Calculated properties

r²SCAN predicts that Ga3Sc5N8 (Pmmm, #47) has a unit cell volume of 171.9 Å³ and a number of formula units Z of 1. GGA-PBE predicts that LaCl3 (lanthanum chloride) (Fm-3m, #225) has a unit cell volume of 363.1 Å³ and a number of atoms in the cell of 16. PET-OMat-S (machine-learned potential) gives TiZrS2 (P4mm, #99) a unit cell volume of 68.02 Å³ and a number of formula units Z of 1. PET-OMat-S (machine-learned potential) predicts that Al5Ga2P4As3 (R3m, #160) has a unit cell volume (hexagonal axes, Z = 3) of 924.1 Å³. GGA-PBEsol gives rutile niobium dioxide a unit cell volume (Z = 2) of 69.82 Å³ and a volume per atom of 11.64 Å³. r2SCAN+SOC gives ZnAgCd2 (P4mm, #99) a unit cell volume of 73.01 Å³, a number of atoms in the cell of 4 and a volume per atom of 18.25 Å³. r2SCAN+rVV10 predicts that GaAl(H2S)BrCl5·H2O (P1, #1) has a unit cell volume of 293.6 Å³, a number of formula units Z of 1 and a volume per atom of 20.97 Å³. r2SCAN+U+rVV10 gives MgCuTe2Se2O10 (P-1, #2) a unit cell volume (Z = 1) of 215.2 Å³ and a volume per atom of 13.45 Å³.